r2SCAN with HSE06 band edges gives interstitial hydrogen (H_{i}) in SrCuSbOSe2 [No. 11] (remark: further charges may be stable) a ZPL for capture of a valence-band hole (initial charge state -1) of 1.18 eV, a lattice reorganization energy λ (h⁺ capture, initial q = -1) of 0.42 eV, a peak emission energy Eem for hole capture at charge -1 (if radiative) of 0.76 eV and a luminescence band width at 300 K for capture of a hole by the defect with charge -1 of 0.37 eV. r2SCAN+rVV10 with HSE06 band edges gives a tellurium-on-cadmium antisite defect (Te_{Cd}) in Cd2TeSe [No. 122] a zero-phonon line for electron capture in charge state +1 of 0.85 eV, a reorganization energy for electron capture by the q = +1 defect of 0.45 eV, a mean phonon energy of the q → q − 1 electron-capture transition with q = +1 of 14 meV, a configuration-coordinate crossing-point barrier for electron capture by the +1 charge state of 0.09 eV, a luminescence band maximum for radiative capture of an electron by the defect with charge +1 of 0.40 eV and a spectral width of the emission at T = 300 K (e⁻ capture, initial q = +1) of 0.37 eV. r2SCAN with HSE06 band edges gives a missing tantalum atom (V_{Ta}) in Zn2TaN3 [No. 36] (remark: further charges may be stable) a ZPL for capture of a valence-band hole (initial charge state 0) of 2.31 eV, a lattice reorganization energy λ (h⁺ capture, initial q = 0) of 0.80 eV, an average phonon energy for hole capture in charge state 0 of 102 meV, a classical activation barrier to radiationless hole capture at a centre of charge 0 of 0.72 eV, a peak emission energy Eem for hole capture at charge 0 (if radiative) of 1.51 eV and a luminescence band width at 300 K for capture of a hole by the defect with charge 0 of 0.68 eV. r2SCAN+rVV10 with HSE06 band edges predicts that a nitrogen atom occupying a selenium lattice site (N_{Se}) in Mg2TeSe [No. 156] (remark: further charges may be stable) has a zero-phonon line for electron capture in charge state 0 of 2.12 eV. r2SCAN+rVV10 with HSE06 band edges gives a missing sulfur atom (V_{S}) in Ga2TeS2 [No. 109] a ZPL for capture of a valence-band hole (initial charge state -1) of 1.96 eV, a lattice reorganization energy λ (h⁺ capture, initial q = -1) of 0.64 eV, an average phonon energy for hole capture in charge state -1 of 17 meV, a Huang–Rhys factor S (lower bound, hole capture, q = -1) of 38.3, a classical activation barrier to radiationless hole capture at a centre of charge -1 of 0.67 eV and a peak emission energy Eem for hole capture at charge -1 (if radiative) of 1.31 eV. r2SCAN with HSE06 band edges predicts that Ge vacancy in BaGe4O9 [P321] (site 6g at 0.15 0.66 0.59) (remark: The perfect crystal gains by a distortion that a defect or a carrier set off in another calculation, so it is probably unstable at 0 K, and these numbers are for the undistorted form) has a zero-phonon line for electron capture in charge state +1 of 2.98 eV, a reorganization energy for electron capture by the q = +1 defect of 1.12 eV, a luminescence band maximum for radiative capture of an electron by the defect with charge +1 of 1.85 eV and a spectral width of the emission at T = 300 K (e⁻ capture, initial q = +1) of 0.69 eV. r2SCAN with HSE06 band edges gives interstitial N in chalcopyrite BeSiN2 [I-42d] (remark: further charges may be stable) a ZPL for capture of a valence-band hole (initial charge state 0) of 2.52 eV and a lattice reorganization energy λ (h⁺ capture, initial q = 0) of 1.66 eV. r2SCAN with HSE06 band edges predicts that a missing fluorine atom (V_{F}) in Rb2NaAl6F21 [No. 5] (Wyckoff 4c, x = 0.14, y = 0.72, z = 0.12) (remark: By its imaginary polar vibration the perfect crystal would distort at 0 K, and these numbers are for the undistorted form) has a ZPL for capture of a valence-band hole (initial charge state 0) of 7.28 eV, a lattice reorganization energy λ (h⁺ capture, initial q = 0) of 2.46 eV, an average phonon energy for hole capture in charge state 0 of 55 meV, a Huang–Rhys factor S (lower bound, hole capture, q = 0) of 44.7, a classical activation barrier to radiationless hole capture at a centre of charge 0 of 2.37 eV and a peak emission energy Eem for hole capture at charge 0 (if radiative) of 4.83 eV. r2SCAN with HSE06 band edges gives a missing oxygen atom (V_{O}) in ZnGa3ON3 [No. 1] (Wyckoff site 1a, x = 0.48, y = 0.48, z = 0.7) (remark: further charges may be stable) a zero-phonon line for electron capture in charge state +2 of 1.68 eV, a reorganization energy for electron capture by the q = +2 defect of 0.90 eV, a mean phonon energy of the q → q − 1 electron-capture transition with q = +2 of 38 meV, a lower bound on the Huang–Rhys factor S for electron capture in charge state +2 of 23.9, a configuration-coordinate crossing-point barrier for electron capture by the +2 charge state of 0.17 eV and a luminescence band maximum for radiative capture of an electron by the defect with charge +2 of 0.79 eV. r2SCAN with HSE06 band edges predicts that Cr on Ga's site in Ga7AlO12 [P-1] (site 2i at 0.09 0.09 0.7) has a zero-phonon line for electron capture in charge state +2 of 3.02 eV, a reorganization energy for electron capture by the q = +2 defect of 0.99 eV, a mean phonon energy of the q → q − 1 electron-capture transition with q = +2 of 87 meV, a lower bound on the Huang–Rhys factor S for electron capture in charge state +2 of 11.5, a configuration-coordinate crossing-point barrier for electron capture by the +2 charge state of 1.03 eV and a luminescence band maximum for radiative capture of an electron by the defect with charge +2 of 2.03 eV. r2SCAN+rVV10 with HSE06 band edges gives a thulium atom occupying a tungsten lattice site (Tm_{W}) in 2H-WTe2 (remark: further charges may be stable) a zero-phonon line for electron capture in charge state 0 of 0.82 eV, a reorganization energy for electron capture by the q = 0 defect of 0.10 eV, a mean phonon energy of the q → q − 1 electron-capture transition with q = 0 of 14 meV, a lower bound on the Huang–Rhys factor S for electron capture in charge state 0 of 7.4, a configuration-coordinate crossing-point barrier for electron capture by the 0 charge state of 1.28 eV and a luminescence band maximum for radiative capture of an electron by the defect with charge 0 of 0.72 eV. r2SCAN with HSE06 band edges gives an iron atom occupying a tantalum lattice site (Fe_{Ta}) in Sr3Ta6Si4O26 [No. 189] (remark: further charges may be stable) a zero-phonon line for electron capture in charge state -1 of 2.70 eV, a reorganization energy for electron capture by the q = -1 defect of 1.32 eV, a mean phonon energy of the q → q − 1 electron-capture transition with q = -1 of 92 meV, a lower bound on the Huang–Rhys factor S for electron capture in charge state -1 of 14.4 and a luminescence band maximum for radiative capture of an electron by the defect with charge -1 of 1.39 eV. r2SCAN with HSE06 band edges predicts that a nitrogen atom occupying an oxygen lattice site (N_{O}) in Ga4SiO8 [No. 12] (4i Wyckoff site with reduced coordinates (0.35, 0, 0.54)) has a zero-phonon line for electron capture in charge state 0 of 2.91 eV, a reorganization energy for electron capture by the q = 0 defect of 1.37 eV, a mean phonon energy of the q → q − 1 electron-capture transition with q = 0 of 56 meV, a lower bound on the Huang–Rhys factor S for electron capture in charge state 0 of 24.4, a configuration-coordinate crossing-point barrier for electron capture by the 0 charge state of 0.44 eV and a luminescence band maximum for radiative capture of an electron by the defect with charge 0 of 1.54 eV. r2SCAN with HSE06 band edges gives Sc vacancy in Sc2TeO6 [P42/mnm] (remark: further charges may be stable) a zero-phonon line for electron capture in charge state -2 of 2.91 eV, a reorganization energy for electron capture by the q = -2 defect of 1.24 eV, a mean phonon energy of the q → q − 1 electron-capture transition with q = -2 of 60 meV, a lower bound on the Huang–Rhys factor S for electron capture in charge state -2 of 20.6, a configuration-coordinate crossing-point barrier for electron capture by the -2 charge state of 0.57 eV and a luminescence band maximum for radiative capture of an electron by the defect with charge -2 of 1.68 eV. r2SCAN with HSE06 band edges gives a missing oxygen atom (V_{O}) in TiSnO4 [No. 109] (8b position, fractional coordinates 0, 0.2, 0.24) (remark: further charges may be stable) a ZPL for capture of a valence-band hole (initial charge state 0) of 2.41 eV, a lattice reorganization energy λ (h⁺ capture, initial q = 0) of 1.23 eV, an average phonon energy for hole capture in charge state 0 of 56 meV, a Huang–Rhys factor S (lower bound, hole capture, q = 0) of 22.1, a classical activation barrier to radiationless hole capture at a centre of charge 0 of 0.28 eV and a peak emission energy Eem for hole capture at charge 0 (if radiative) of 1.18 eV. DD-RSH-CAM gives a rhodium atom occupying a silicon lattice site (Rh_{Si}) in 3C-SiC [No. 216] (remark: further charges may be stable) a ZPL for capture of a valence-band hole (initial charge state 0) of 1.85 eV, a lattice reorganization energy λ (h⁺ capture, initial q = 0) of 0.29 eV, an average phonon energy for hole capture in charge state 0 of 84 meV, a Huang–Rhys factor S (lower bound, hole capture, q = 0) of 3.4, a classical activation barrier to radiationless hole capture at a centre of charge 0 of 2.13 eV and a peak emission energy Eem for hole capture at charge 0 (if radiative) of 1.57 eV. r2SCAN with HSE06 band edges gives a cobalt atom occupying a tungsten lattice site (Co_{W}) in Aurivillius-phase Bi2W2O9 [No. 60] (remark: further charges may be stable) a zero-phonon line for electron capture in charge state -2 of 1.94 eV, a reorganization energy for electron capture by the q = -2 defect of 0.97 eV, a mean phonon energy of the q → q − 1 electron-capture transition with q = -2 of 62 meV, a configuration-coordinate crossing-point barrier for electron capture by the -2 charge state of 0.24 eV, a luminescence band maximum for radiative capture of an electron by the defect with charge -2 of 0.97 eV and a spectral width of the emission at T = 300 K (e⁻ capture, initial q = -2) of 0.63 eV. r2SCAN with HSE06 band edges predicts that a lithium atom occupying a zinc lattice site (Li_{Zn}) in ZnAl2O4 spinel (remark: further charges may be stable) has a zero-phonon line for electron capture in charge state 0 of 4.78 eV, a reorganization energy for electron capture by the q = 0 defect of 1.39 eV, a mean phonon energy of the q → q − 1 electron-capture transition with q = 0 of 74 meV, a lower bound on the Huang–Rhys factor S for electron capture in charge state 0 of 18.8, a configuration-coordinate crossing-point barrier for electron capture by the 0 charge state of 2.05 eV and a luminescence band maximum for radiative capture of an electron by the defect with charge 0 of 3.38 eV. r2SCAN+rVV10 with HSE06 band edges gives Cd vacancy in Mg2CdSeS2 [Cmc21] a zero-phonon line for electron capture in charge state -1 of 1.76 eV, a reorganization energy for electron capture by the q = -1 defect of 0.41 eV, a mean phonon energy of the q → q − 1 electron-capture transition with q = -1 of 32 meV, a lower bound on the Huang–Rhys factor S for electron capture in charge state -1 of 12.7, a configuration-coordinate crossing-point barrier for electron capture by the -1 charge state of 1.13 eV and a luminescence band maximum for radiative capture of an electron by the defect with charge -1 of 1.35 eV. r2SCAN with HSE06 band edges predicts that an oxygen atom occupying a tellurium lattice site (O_{Te}) in CoGeTe [No. 61] has a zero-phonon line for electron capture in charge state 0 of 0.40 eV, a reorganization energy for electron capture by the q = 0 defect of 0.09 eV, a luminescence band maximum for radiative capture of an electron by the defect with charge 0 of 0.31 eV and a spectral width of the emission at T = 300 K (e⁻ capture, initial q = 0) of 0.16 eV. r2SCAN with HSE06 band edges gives a nitrogen atom occupying an oxygen lattice site (N_{O}) in β-Ca2SiO4 (atomic position 4e: 0.33, 0.75, 0.31) a zero-phonon line for electron capture in charge state 0 of 4.12 eV, a reorganization energy for electron capture by the q = 0 defect of 1.37 eV, a mean phonon energy of the q → q − 1 electron-capture transition with q = 0 of 68 meV, a lower bound on the Huang–Rhys factor S for electron capture in charge state 0 of 20.1 and a luminescence band maximum for radiative capture of an electron by the defect with charge 0 of 2.76 eV. r2SCAN with HSE06 band edges gives a silicon atom occupying a boron lattice site (Si_{B}) in dolomite-type MgSn(BO3)2 a ZPL for capture of a valence-band hole (initial charge state 0) of 4.46 eV, a lattice reorganization energy λ (h⁺ capture, initial q = 0) of 1.74 eV, a peak emission energy Eem for hole capture at charge 0 (if radiative) of 2.73 eV and a luminescence band width at 300 K for capture of a hole by the defect with charge 0 of 0.86 eV. r2SCAN with HSE06 band edges gives a cobalt atom occupying a bismuth lattice site (Co_{Bi}) in BaBiSbO6 [No. 163] (remark: further charges may be stable) a zero-phonon line for electron capture in charge state +1 of 2.21 eV, a reorganization energy for electron capture by the q = +1 defect of 0.65 eV, a mean phonon energy of the q → q − 1 electron-capture transition with q = +1 of 55 meV, a lower bound on the Huang–Rhys factor S for electron capture in charge state +1 of 11.9, a configuration-coordinate crossing-point barrier for electron capture by the +1 charge state of 0.93 eV and a luminescence band maximum for radiative capture of an electron by the defect with charge +1 of 1.56 eV. r2SCAN with HSE06 band edges predicts that a chromium atom occupying a carbon lattice site (Cr_{C}) in Si2(CN2)N2 [No. 41] has a ZPL for capture of a valence-band hole (initial charge state -1) of 3.66 eV, a lattice reorganization energy λ (h⁺ capture, initial q = -1) of 1.86 eV, an average phonon energy for hole capture in charge state -1 of 68 meV, a classical activation barrier to radiationless hole capture at a centre of charge -1 of 0.44 eV, a peak emission energy Eem for hole capture at charge -1 (if radiative) of 1.80 eV and a luminescence band width at 300 K for capture of a hole by the defect with charge -1 of 0.90 eV. r2SCAN with HSE06 band edges gives a missing aluminum atom (V_{Al}) in grossular (Ca3Al2Si3O12) (remark: further charges may be stable) a zero-phonon line for electron capture in charge state -2 of 4.05 eV, a reorganization energy for electron capture by the q = -2 defect of 1.20 eV, a mean phonon energy of the q → q − 1 electron-capture transition with q = -2 of 82 meV, a lower bound on the Huang–Rhys factor S for electron capture in charge state -2 of 14.6, a configuration-coordinate crossing-point barrier for electron capture by the -2 charge state of 1.69 eV and a luminescence band maximum for radiative capture of an electron by the defect with charge -2 of 2.85 eV. r2SCAN+rVV10 with HSE06 band edges predicts that a native tellurium interstitial (Te_{i}) in Zn3BeTe4 [No. 215] has a ZPL for capture of a valence-band hole (initial charge state -2) of 1.87 eV, a lattice reorganization energy λ (h⁺ capture, initial q = -2) of 0.61 eV, an average phonon energy for hole capture in charge state -2 of 13 meV, a Huang–Rhys factor S (lower bound, hole capture, q = -2) of 45.7, a classical activation barrier to radiationless hole capture at a centre of charge -2 of 0.65 eV and a peak emission energy Eem for hole capture at charge -2 (if radiative) of 1.26 eV. r2SCAN with HSE06 band edges predicts that Tb on Li's site in LiMg2RuH7 [P63/mmc] (remark: further charges may be stable) has a ZPL for capture of a valence-band hole (initial charge state +1) of 3.66 eV, a lattice reorganization energy λ (h⁺ capture, initial q = +1) of 0.49 eV, an average phonon energy for hole capture in charge state +1 of 103 meV, a Huang–Rhys factor S (lower bound, hole capture, q = +1) of 4.7, a classical activation barrier to radiationless hole capture at a centre of charge +1 of 5.21 eV and a peak emission energy Eem for hole capture at charge +1 (if radiative) of 3.18 eV. r2SCAN with HSE06 band edges predicts that a gallium-on-calcium antisite defect (Ga_{Ca}) in CaGa2Se4 [No. 70] (Wyckoff site 8a, x = 0.12, y = 0.12, z = 0.12) has a zero-phonon line for electron capture in charge state 0 of 2.01 eV, a reorganization energy for electron capture by the q = 0 defect of 0.62 eV, a mean phonon energy of the q → q − 1 electron-capture transition with q = 0 of 18 meV, a lower bound on the Huang–Rhys factor S for electron capture in charge state 0 of 34.7, a configuration-coordinate crossing-point barrier for electron capture by the 0 charge state of 0.78 eV and a luminescence band maximum for radiative capture of an electron by the defect with charge 0 of 1.39 eV. r2SCAN with HSE06 band edges predicts that Pm on Cu's site in CuZn2AlSe4 [I-42m] has a ZPL for capture of a valence-band hole (initial charge state +1) of 1.71 eV, a lattice reorganization energy λ (h⁺ capture, initial q = +1) of 0.40 eV, an average phonon energy for hole capture in charge state +1 of 19 meV, a classical activation barrier to radiationless hole capture at a centre of charge +1 of 1.09 eV, a peak emission energy Eem for hole capture at charge +1 (if radiative) of 1.31 eV and a luminescence band width at 300 K for capture of a hole by the defect with charge +1 of 0.34 eV. r2SCAN with HSE06 band edges predicts that a calcium-on-zirconium antisite defect (Ca_{Zr}) in Ca2ZrO4 [No. 55] (remark: further charges may be stable) has a zero-phonon line for electron capture in charge state -1 of 3.75 eV, a reorganization energy for electron capture by the q = -1 defect of 0.89 eV, a mean phonon energy of the q → q − 1 electron-capture transition with q = -1 of 56 meV, a lower bound on the Huang–Rhys factor S for electron capture in charge state -1 of 15.9, a configuration-coordinate crossing-point barrier for electron capture by the -1 charge state of 2.32 eV and a luminescence band maximum for radiative capture of an electron by the defect with charge -1 of 2.87 eV. DD-RSH-CAM predicts that a missing oxygen atom (V_{O}) in SrBi2O4 [No. 12] (4i Wyckoff site with reduced coordinates (0.33, 0, 0.58)) has a ZPL for capture of a valence-band hole (initial charge state +1) of 2.78 eV, a lattice reorganization energy λ (h⁺ capture, initial q = +1) of 1.93 eV, an average phonon energy for hole capture in charge state +1 of 29 meV, a Huang–Rhys factor S (lower bound, hole capture, q = +1) of 66.6, a classical activation barrier to radiationless hole capture at a centre of charge +1 of 0.10 eV and a peak emission energy Eem for hole capture at charge +1 (if radiative) of 0.86 eV. r2SCAN with HSE06 band edges gives interstitial Mg in corundum-type Mg4Ta2O9 [P-3c1] (remark: further charges may be stable) a ZPL for capture of a valence-band hole (initial charge state +1) of 5.00 eV, an average phonon energy for hole capture in charge state +1 of 71 meV and a peak emission energy Eem for hole capture at charge +1 (if radiative) of 3.68 eV.